Calculated properties

Q: What does r2SCAN+D3(BJ) give for In3TeS2 [C2/m, No. 12]?
A: The cell volume V (24 atoms) is 723.2 Å³.

Task: estimate the PET-OMat-S (machine-learned potential) result for gallium antimonide.
Answer: cell volume V (Z = 4) 240.1 Å³

Task: estimate the SevenNet-l3i5 (machine-learned potential) result for Ca7ZnRu2O12 [R32, No. 155].
Answer: cell volume V (hexagonal axes) 843.5 Å³, number of atoms in the cell 66 and volume per atom 12.78 Å³

Task: estimate the r2SCAN+rVV10 result for DyHCl2 [P63/mmc, No. 194].
Answer: cell volume V (8 atoms) 154.4 Å³

Q: What does TM give for MgIn2S3 [P-3m1, No. 164]?
A: The cell volume V is 123.2 Å³ and the number of formula units Z is 1.

Q: What does PET-OMat-S (machine-learned potential) give for YScZn4 [C2/m, No. 12]?
A: The cell volume V is 223.4 Å³, the number of atoms in the cell is 12 and the volume per atom is 18.62 Å³.

Q: What does DFT (LDA) give for ScGa2N3 [P3m1, No. 156]?
A: The cell volume V (Z = 2) is 144.9 Å³.

Task: estimate the DFT (r2SCAN) result for PbRuF6 [R-3, No. 148].
Answer: cell volume V (hexagonal axes) 378.2 Å³ and number of formula units Z 3

Task: estimate the DFT (r2SCAN) result for Gd3HCO2 [R-3m, No. 166].
Answer: cell volume V (hexagonal axes) 625.8 Å³ and number of atoms in the cell 42

Task: estimate the DFT-PBE result for dhcp cobalt.
Answer: cell volume V 43.41 Å³, number of atoms in the cell 4 and volume per atom 10.85 Å³

Task: estimate the SevenNet-l3i5 (machine-learned potential) result for PtTe2 [P-3m1].
Answer: cell volume V (Z = 1) 78.37 Å³ and volume per atom 26.12 Å³

Task: estimate the DFT (r2SCAN) result for potassium hexafluoroantimonate(V) [R-3, No. 148].
Answer: cell volume V (hexagonal axes) 351.5 Å³ and number of formula units Z 3